At the MPB, on r²SCAN with the gap of HSE06 level, In2GeS [I-42d] shows a lower wavelength bound of a waveguide's anomalous-dispersion regime of 2286 nm.
At the r²SCAN level, the (100) surface of Sc3CdN [Pm-3m] shows an E_surf of 1.50 J/m².
According to r²SCAN, Fe3Rh2 [I4/mmm] has a mean imaginary dielectric constant ε₂ due to interband transitions at wavelengths of 800 to 2500 nm of 24.
According to r²SCAN, Ti4ZnGeN2 [P-6m2] has a Ti 3d contribution to N(E_F) in states per eV per Ti atom of 0.83, a Zn 3d contribution to N(E_F) in states per eV per Zn atom of 0.025, a Ge 4s contribution to N(E_F) in states per eV per Ge atom of 0.031, a Ge 4p contribution to N(E_F) in states per eV per Ge atom of 0.27 and a N 2p contribution to N(E_F) in states per eV per N atom of 0.058.
According to r²SCAN + SOC, Mg2AuGaSe4 [I-42m] (remark: The undoped crystal's own electrons and holes change the coefficient by 10 μV/K or more up to 10¹⁸ per cm³ at 900 K, and the second set's often at heavier doping and lower temperature too. Those values hang on the gap, and on giving electrons and holes the same relaxation time. r2SCAN usually makes a gap too narrow. HSE06 gives these bands a gap of 1.85 eV) has an undoped thermopower S at 900 K with relaxation time inversely proportional to the DOS of -649 μV K⁻¹.
According to r²SCAN+rVV10, cubic HfIr3(100) on a cubic HoN(100) substrate has a shortest interfacial contact distance of 2.30 Å and a dipole potential step across the interface of 1.72 eV.
According to r²SCAN, NaPaOSe2 [Cmcm] has a conduction-band effective mass of 6.20 m_e.
According to r²SCAN, the LaGa2/ZnSe(001) metal-semiconductor junction has an interface energy of -0.83 J/m².
At the r²SCAN level, WPdB [Cmcm] shows an elastic constant C11 of 343 GPa, an elastic constant C12 of 249 GPa, an elastic constant C13 of 233 GPa, an elastic constant C22 of 323 GPa, an elastic constant C23 of 227 GPa and an elastic constant C33 of 376 GPa.
At the LDA level, NaSe [Cmce] (remark: doubtful: it relaxed to a cell whose proportions differ from the given one's by over 8%) shows a hole effective mass (harmonic mean over directions) of 0.276 m_e, a Voigt–Reuss–Hill shear modulus of 13.72 GPa, an aggregate Young's modulus Y (VRH) of 35.86 GPa, a VRH Poisson's ratio of 0.306 and a v_L (polycrystal) of 3.526 km/s.
At the PBEsol level, PrPdSb [P6_3/mmc] shows an E_form of -1.07 eV per atom.
At the r²SCAN level, Cu2GaTe2S [Cc] shows a Cu 3d contribution to N(E_F) in states per eV per Cu atom of 0.41, a Ga 4s contribution to N(E_F) in states per eV per Ga atom of 0.010, a Ga 4p contribution to N(E_F) in states per eV per Ga atom of 0.046, a Te 5s contribution to N(E_F) in states per eV per Te atom of 0.010, a Te 5p contribution to N(E_F) in states per eV per Te atom of 0.62 and a S 3p contribution to N(E_F) in states per eV per S atom of 0.34.
According to r²SCAN, CaRh3GaSi [P-6m2] has an ε″ (interband, 0.5 eV) of 20, an ε″ (interband, 0.75 eV) of 31, an ε″ (interband, 1 eV) of 36, an ε″ (interband, 1.25 eV) of 19, an ε″ (interband, 1.5 eV) of 20 and an ε″ (interband, 2 eV) of 14.
At the r²SCAN+rVV10 level, Yb2ZnSe4 [Fd-3m] shows a logarithmic volume derivative of the magnetic moment of -0.19 and a hydrostatic bulk modulus of 61.6 GPa.
According to r²SCAN+rVV10, orthorhombic CrB4(101) on a cubic CaO(100) substrate (remark: this method failed a lab check: work of separation) has a work of separation W_sep of 0.961 J/m².
At the r²SCAN level, LaNi2GaN [Cmcm] shows an EFG V_zz (La) of 13.4 ×10²¹ V/m², a η_Q(La) of 0.48, an absolute value of the nuclear quadrupole coupling constant of lanthanum of 66.8 MHz, a position of the highest-frequency peak in the lanthanum NQR spectrum of 14.0 MHz, an EFG V_zz (Ni) of -1.26 ×10²¹ V/m² and a η_Q(Ni) of 0.14.